A neutral Ru vacancy in LaRu4B4 (space group P42/n) (Ru-rich) was studied in r²SCAN, where its unrelaxed formation energy equals 3.16 eV and its change of net moment equals 0.0 μB.